Calculated properties

At the phonons alone in r²SCAN, at 300 K level, AlB2-type zirconium boride shows a mean free path of conduction electrons at room temperature with the r2SCAN meta-GGA of 47.2 nm. At the phonons alone in r²SCAN, at 300 K level, YAg (space group Pm-3m) shows a mean free path of conduction electrons at room temperature with the r2SCAN meta-GGA of 7.1 nm. According to phonons alone in r²SCAN, at 300 K, Ca3Ag4Al7 (space group C2/m) has a mean free path of conduction electrons at room temperature with the r2SCAN meta-GGA of 8.0 nm. At the phonons alone in r²SCAN, at 300 K level, Zr4NiZn (space group I422) shows a mean free path of conduction electrons at room temperature with the r2SCAN meta-GGA of 1.2 nm. At the phonons alone in r²SCAN, at 300 K level, Sc2H2S (space group P-3m1) shows a mean free path of conduction electrons at room temperature with the r2SCAN meta-GGA of 17.6 nm.